PET-OMat-S (machine-learned potential) run on Hf2ZrTa3Cu2 [I4mm, No. 107] finished: unit cell volume (16 atoms) = 294.1 Å³, volume per atom = 18.38 Å³
r²SCAN run on TaMnFeSn [F-43m] finished: unit cell volume = 243.5 Å³, number of atoms in the cell = 16, volume per atom = 15.22 Å³
GGA-PBEsol run on stannite Cu2CdSnS4 [I-42m, No. 121] finished: unit cell volume (16 atoms) = 331.1 Å³
GGA-PBE run on Fe2Ir3B [P4332] finished: unit cell volume = 305.3 Å³, number of atoms in the cell = 24
r²SCAN run on CdGe4Te5 [I4/mmm, No. 139] finished: unit cell volume (20 atoms) = 538.0 Å³
HSE06 run on Pb2Cd2S3Se [R3m, No. 160] finished: unit cell volume (hexagonal axes, 24 atoms) = 574.6 Å³
r²SCAN run on Cr8Ni3Al [C2/m, No. 12] finished: unit cell volume (48 atoms) = 592.3 Å³
MACE-MPA-0 (machine-learned potential) run on Au2GaAlSe4 [I-42m, No. 121] finished: unit cell volume = 402.8 Å³, number of formula units Z = 2
MACE-MPA-0 (machine-learned potential) run on NbRuNiAl [P4mm, No. 99] finished: unit cell volume (4 atoms) = 57.17 Å³
r2SCAN+rVV10 run on MoSnSSe3 [Cm] finished: unit cell volume = 281.7 Å³, number of atoms in the cell = 12
PBE+rVV10L run on α-Al2O3 [R-3c, No. 167] finished: unit cell volume (hexagonal axes, 30 atoms) = 261.1 Å³, volume per atom = 8.703 Å³
optB86b-vdW run on K2ScSbTe4 [P2/m, No. 10] finished: unit cell volume (Z = 1) = 269.5 Å³, volume per atom = 33.68 Å³
SevenNet-0 (machine-learned potential) run on Ca2MnFeSi2 [P-4m2, No. 115] finished: unit cell volume = 117.0 Å³, number of atoms in the cell = 6
GGA-PBEsol run on WMo5 [P2/m] finished: unit cell volume = 92.56 Å³, number of atoms in the cell = 6, volume per atom = 15.43 Å³
HSE06 run on Na4CuCl5 [R3m, No. 160] finished: unit cell volume (hexagonal axes, Z = 3) = 827.7 Å³
r2SCAN+rVV10 run on parkerite-type Ni3Bi2S2 finished: unit cell volume = 504.6 Å³, number of formula units Z = 4